| Formula | Symmetry | Theory | DOS at the Fermi level [per eV per atom] |
|---|---|---|---|
| HfV₂ | I4₁22 | DFT-r2SCAN | 1.24 |
| Ca₂MgPt₄Si₃ | P-4m2 | DFT-r2SCAN | 0.49 |
| Pb₂EuAtF₅ | P4/nmm | DFT-r2SCAN | 0.15 |
| Rb₃Y₂PaTe₆ | C2/m | r²SCAN+rVV10 | 0.56 |
| Sr₂GaSbP | P2₁/m | r²SCAN+rVV10 | 0.43 |
| Ca₂Cu₅Zn₅ | Pmmm | DFT-r2SCAN | 0.40 |
| Ca₂LaIn₉ | P4/mmm | DFT-r2SCAN | 0.46 |
| Sc₅Co₄Ag | P4/mmm | DFT-r2SCAN | 0.36 |
| Gd₂Co₁₂P₇ | P-6 | DFT-r2SCAN | 0.33 |
| Zr3V2Ga3 | P63/mcm | DFT-r2SCAN | 0.51 |
| CuTa2S6 | C2/m | r²SCAN+rVV10 | 0.37 |
| SrLaRh4 | F-43m | DFT-r2SCAN | 0.73 |
| ZrNb2Al5 | I4/mmm | DFT-r2SCAN | 0.39 |
| HfNb₂Ge₂ | P4/mbm | DFT-r2SCAN | 0.23 |
| ScPd₅B | P4/mmm | DFT-r2SCAN | 0.39 |
| Hf₂Ru₃In | P4/mmm | DFT-r2SCAN | 0.35 |